Ag3Po2Cl2 (C2/m)
functional: r²SCAN+rVV10
plasma frequency: 2.83 eV
rms Fermi velocity: 4.17 ×10⁵ m/s
resistivity times mean free path: 29.5 ×10⁻¹⁶ Ω m²
lowest plasma frequency: 1.72 eV
highest plasma frequency: 3.85 eV
resistivity times mean free path along best axis: 17.9 ×10⁻¹⁶ Ω m²

Sr(OH)2 (Pnma), holes
functional: HSE06 + SOC
highest power factor over relaxation time (300 K): 11 ×10¹⁰ W/(m K² s)
highest power factor over relaxation time (600 K): 20 ×10¹⁰ W/(m K² s)
highest power factor over relaxation time (900 K): 23 ×10¹⁰ W/(m K² s)

SrNi2Sb2 (P4/nmm)
functional: DFT-r2SCAN
width of hyperbolic range: 0.00 eV
mean interband ε2 from 800 to 2500 nm: 26

La6 P2 S3 Te1 (#12)
functional: r²SCAN+rVV10
field gradient Vzz (P): 0.34 ×10²¹ V/m²
field gradient's asymmetry (P): 0.71
field gradient Vzz (Te): 1.27 ×10²¹ V/m²
field gradient's asymmetry (Te): 0.59

C10H4CuN5O2 (P-1)
functional: r²SCAN+rVV10
mean electron mass: 2.40 m_e

Mn1 Na1 P1 (#166)
functional: DFT-r2SCAN
energy of formation: -0.57 eV/atom

La3 P1 Te2 (#12)
functional: r²SCAN+rVV10
interband ε2 (3 eV): 4.8
interband ε2 (5 eV): 9.1

Ti3InO (Imma)
functional: DFT-r2SCAN
states at the Fermi level: 0.39 per eV per atom